First-principles data

formula, symmetry, case, method, result
Cs2Sn3Sb2S10, P21/c, -, r2SCAN+rVV10, "B/G 1.51; longitudinal wave velocity 2.84 km s⁻¹; shear wave velocity 1.69 km s⁻¹; mean sound velocity v_m 1.87 km s⁻¹; θ_D 181 K; κ_L,min 0.37 W/(m K)"
CeN, Fm3̄m, -, AM05, local spin moment on Ce 0.00 μB
HfSiO₄, I4₁/amd, Hᵢ center, DFT-HSE06, metastable charge-state transition level (0/+) referenced to the VBM 6.10 eV; metastable charge-state transition level (0/+) under the CBM 1.14 eV; metastable charge-state transition level (-/0) referenced to the VBM 3.39 eV; metastable charge-state transition level (-/0) under the CBM 3.86 eV
SnZn₂GeAs₄, I4̄, "(100)-oriented surface, t_film = 8.6 Å", r2SCAN+D3(BJ), surface ionisation energy 5.10 eV
Sn₂HfF₈, C2/m, -, GW (G0W0@r2SCAN), theoretical electronic band gap 6.86 eV
Bi3Al5O12, Ia-3d, "Sn on Bi's site, in the growth that favours it most", r2SCAN with HSE06 band edges, energy of defect formation with the Fermi level at the gap centre 1.91 eV
ScSiSe₃, R3̄, -, r2SCAN+rVV10, electron density-of-states effective mass 4.1 m_0; N_c at room temperature 2.1e+20 cm⁻³; gap to the next-higher conduction band 0.57 eV; m_h* 2.1 m_0; effective hole mass for density of states calculations 5.1 m_0; effective density of states at the valence band edge at room temperature 2.9e+20 cm⁻³
ScH2Br3, P63/mmc, -, r2SCAN+rVV10, formation energy per atom -1.25 eV/atom